We ran r²SCAN on TiNi9Sb2 (space group P4/mmm) and found that its width of hyperbolic range is 0.00 eV and its mean interband ε2 from 800 to 2500 nm is 49.

We ran r²SCAN on Zn$_{2}$AgLa$_{3}$ (space group P4/mmm) and found that its width of hyperbolic range is 0.00 eV and its mean interband ε2 from 800 to 2500 nm is 38.

We ran r²SCAN on YZrGa (space group I4/mmm) and found that its width of hyperbolic range is 0.00 eV and its mean interband ε2 from 800 to 2500 nm is 38.

When InAu$_{6}$La$_{2}$ (space group P$\bar{3}$m1) is calculated with r²SCAN, the width of hyperbolic range is 0.00 eV and the mean interband ε2 from 800 to 2500 nm is 43.

When Ga$_{5}$ZnAg$_{6}$ (space group C2/m) is calculated with r²SCAN, the width of hyperbolic range is 0.00 eV and the mean interband ε2 from 800 to 2500 nm is 46.

When Rh$_{4}$Mg$_{3}$Ge (space group P4/mmm) is calculated with r²SCAN, the width of hyperbolic range is 0.00 eV and the mean interband ε2 from 800 to 2500 nm is 19.

We ran r²SCAN+rVV10 on GaAuTe$_{4}$ (space group C2/m) and found that its width of hyperbolic range is 0.00 eV and its mean interband ε2 from 800 to 2500 nm is 47.

When In$_{2}$Ni$_{9}$Cr (space group P4/mmm) is calculated with r²SCAN, the width of hyperbolic range is 0.00 eV and the mean interband ε2 from 800 to 2500 nm is 68.

When SrCaAu4Zn2 (space group R-3m) is calculated with r²SCAN, the width of hyperbolic range is 0.00 eV and the mean interband ε2 from 800 to 2500 nm is 25.

We ran r²SCAN on Ga$_{2}$Ru$_{2}$La$_{7}$ (space group Imm2) and found that its width of hyperbolic range is 0.00 eV and its mean interband ε2 from 800 to 2500 nm is 47.

When Hf4MoPd (space group P4/mmm) is calculated with r²SCAN, the width of hyperbolic range is 0.00 eV and the mean interband ε2 from 800 to 2500 nm is 42.

When GaIn$_{2}$Au$_{4}$Ba (space group R$\bar{3}$m) is calculated with r²SCAN, the width of hyperbolic range is 0.00 eV and the mean interband ε2 from 800 to 2500 nm is 45.

We ran r²SCAN on InPd$_{4}$Hf$_{3}$ (space group P4/mmm) and found that its width of hyperbolic range is 0.00 eV and its mean interband ε2 from 800 to 2500 nm is 32.

When Zn$_{4}$AuZr (space group P6/mmm) is calculated with r²SCAN, the width of hyperbolic range is 0.00 eV and the mean interband ε2 from 800 to 2500 nm is 28.

When Mg$_{3}$Ca$_{5}$ (space group P4/mmm) is calculated with r²SCAN, the width of hyperbolic range is 0.00 eV and the mean interband ε2 from 800 to 2500 nm is 19.

We ran r²SCAN on CuPt$_{4}$Sr$_{2}$Ge$_{3}$ (space group P$\bar{4}$m2) and found that its width of hyperbolic range is 0.00 eV and its mean interband ε2 from 800 to 2500 nm is 30.

We ran r²SCAN on InHfH (space group P$\bar{6}$m2) and found that its width of hyperbolic range is 0.00 eV and its mean interband ε2 from 800 to 2500 nm is 12.

When ScNiPt4Ga2 (space group P4/mmm) is calculated with r²SCAN, the width of hyperbolic range is 0.00 eV and the mean interband ε2 from 800 to 2500 nm is 35.

When PtPdTe$_{3}$ (space group R$\bar{3}$) is calculated with r²SCAN+rVV10, the width of hyperbolic range is 0.00 eV and the mean interband ε2 from 800 to 2500 nm is 38.

When SnZn$_{4}$Pd$_{3}$La$_{2}$ (space group P$\bar{4}$m2) is calculated with r²SCAN, the width of hyperbolic range is 0.00 eV and the mean interband ε2 from 800 to 2500 nm is 39.

When PtRh$_{6}$Mo$_{2}$ (space group Fmmm) is calculated with r²SCAN, the width of hyperbolic range is 0.00 eV and the mean interband ε2 from 800 to 2500 nm is 96.

When SnCuPd$_{4}$Sc$_{2}$ (space group R$\bar{3}$m) is calculated with r²SCAN, the width of hyperbolic range is 0.00 eV and the mean interband ε2 from 800 to 2500 nm is 33.

We ran r²SCAN on InRh$_{4}$Y$_{5}$ (space group P4/mmm) and found that its width of hyperbolic range is 0.00 eV and its mean interband ε2 from 800 to 2500 nm is 32.

When SrMgIn2 (space group Cmcm) is calculated with r²SCAN, the width of hyperbolic range is 0.00 eV and the mean interband ε2 from 800 to 2500 nm is 35.